{"compound": "Nb3Ge5As", "space_group": "C2, No. 5", "method": "DFT-PBEsol", "softest optical mode frequency at q = 0 (negative if unstable) [cm-1]": 105.3}
{"compound": "V5Al", "space_group": "Cmmm, No. 65", "system": "at the lattice parameters of Nb5Al", "method": "SevenNet-l3i5 (machine-learned potential)", "softest optical mode frequency at q = 0 (negative if unstable) [cm-1]": -91.28}
{"compound": "MgPb3S4", "space_group": "C2/m, No. 12", "method": "DFT-r2SCAN", "softest optical mode frequency at q = 0 (negative if unstable) [cm-1]": 47.54, "relative permittivity εr (electronic contribution, averaged over directions)": 10.22, "long-wavelength index of refraction (isotropic average)": 3.197}
{"compound": "ZrNbN2", "space_group": "P4/mmm, No. 123", "method": "DFT-r2SCAN", "softest optical mode frequency at q = 0 (negative if unstable) [cm-1]": 131.8}
{"compound": "Sr2AuCu", "space_group": "Amm2, No. 38", "method": "DFT-PBEsol", "softest optical mode frequency at q = 0 (negative if unstable) [cm-1]": 83.62, "EPC constant λ": 0.213, "electronic mean free path at room temperature [nm]": 12.65}
{"compound": "LiY2AuO2Te2", "space_group": "P-4m2, No. 115", "method": "HISS", "softest optical mode frequency at q = 0 (negative if unstable) [cm-1]": 35.26}
{"compound": "La2CoGe", "space_group": "R3m, No. 160", "system": "at the lattice parameters of La2CoSi", "method": "DFT-r2SCAN", "softest optical mode frequency at q = 0 (negative if unstable) [cm-1]": 46.36}
{"compound": "2H-WSe2", "space_group": "P63/mmc, No. 194", "method": "PET-OMat-S+D3(BJ) (machine-learned potential)", "softest optical mode frequency at q = 0 (negative if unstable) [cm-1]": 22.26}
{"compound": "HfTeH2", "space_group": "R-3m, No. 166", "method": "PET-OMAD-S+D3(BJ) (machine-learned potential)", "softest optical mode frequency at q = 0 (negative if unstable) [cm-1]": 42.27}
{"compound": "Ba2AlNbO6", "space_group": "Fm-3m, No. 225", "system": "+1% strain applied along the [111] axis", "method": "DFT-r2SCAN", "softest optical mode frequency at q = 0 (negative if unstable) [cm-1]": 134.9, "relative permittivity εr (electronic contribution, averaged over directions)": 4.529, "long-wavelength index of refraction (isotropic average)": 2.128, "optical birefringence (extraordinary minus ordinary)": 0.004}
{"compound": "TaAsO5", "space_group": "P4/nmm, No. 129", "system": "-3.6% strain applied along the [110] axis", "method": "DFT-PBEsol", "softest optical mode frequency at q = 0 (negative if unstable) [cm-1]": -88.79, "relative permittivity εr (electronic contribution, averaged over directions)": 4.337, "long-wavelength index of refraction (isotropic average)": 2.082}
{"compound": "Li2GeMoN4", "space_group": "I-4", "system": "+1% biaxial strain in the (001) plane", "method": "DFT-r2SCAN", "softest optical mode frequency at q = 0 (negative if unstable) [cm-1]": 245.5}
{"compound": "LuGaCO", "space_group": "R-3m", "method": "DFT-r2SCAN", "softest optical mode frequency at q = 0 (negative if unstable) [cm-1]": 67.54}
{"compound": "Pb3CdS2Se2", "space_group": "R3m, No. 160", "method": "PET-OMat-S (machine-learned potential)", "softest optical mode frequency at q = 0 (negative if unstable) [cm-1]": 34.32}
{"compound": "ScZrTi2Sb2", "space_group": "I4mm, No. 107", "method": "DFT-r2SCAN", "softest optical mode frequency at q = 0 (negative if unstable) [cm-1]": 97.82}
{"compound": "SrCaAu2Ga2", "space_group": "P-3m1, No. 164", "method": "DFT-HSE06", "softest optical mode frequency at q = 0 (negative if unstable) [cm-1]": 58.22}
{"compound": "Cs4Na2Li2TeSe3", "space_group": "Fmm2", "system": "at 1.5 GPa", "method": "DFT-r2SCAN", "softest optical mode frequency at q = 0 (negative if unstable) [cm-1]": 46.39}
{"compound": "BaBi2", "space_group": "P21/m", "method": "DFT-PBEsol", "softest optical mode frequency at q = 0 (negative if unstable) [cm-1]": 30.13}
{"compound": "MgSnSiO5", "space_group": "Cc", "method": "DFT-PBEsol", "softest optical mode frequency at q = 0 (negative if unstable) [cm-1]": 92.29, "relative permittivity εr (electronic contribution, averaged over directions)": 3.322, "long-wavelength index of refraction (isotropic average)": 1.823}
{"compound": "Rb2CuAgZn2Se4", "space_group": "C2/m", "method": "DFT-r2SCAN", "softest optical mode frequency at q = 0 (negative if unstable) [cm-1]": 22.67, "relative permittivity εr (electronic contribution, averaged over directions)": 5.013, "long-wavelength index of refraction (isotropic average)": 2.239}
{"compound": "LiTaO2", "space_group": "P63/mmc, No. 194", "method": "DFT-r2SCAN", "softest optical mode frequency at q = 0 (negative if unstable) [cm-1]": 54.54, "relative permittivity εr (electronic contribution, averaged over directions)": 7.369, "long-wavelength index of refraction (isotropic average)": 2.715, "optical birefringence (extraordinary minus ordinary)": -1.156}
{"compound": "SrZn2F6", "space_group": "P-31m, No. 162", "system": "-2% strain applied along the [1-100] axis", "method": "DFT-PBEsol", "softest optical mode frequency at q = 0 (negative if unstable) [cm-1]": 94.77, "relative permittivity εr (electronic contribution, averaged over directions)": 2.321, "long-wavelength index of refraction (isotropic average)": 1.524}
{"compound": "Li2RhO2F", "space_group": "P-3m1, No. 164", "method": "SOGGA11", "softest optical mode frequency at q = 0 (negative if unstable) [cm-1]": 126.0, "relative permittivity εr (electronic contribution, averaged over directions)": 5.150, "long-wavelength index of refraction (isotropic average)": 2.269, "optical birefringence (extraordinary minus ordinary)": -0.739}
{"compound": "Cs3Au2Br", "space_group": "Immm, No. 71", "system": "under 2 GPa pressure", "method": "PET-OMat-S (machine-learned potential)", "softest optical mode frequency at q = 0 (negative if unstable) [cm-1]": 16.25}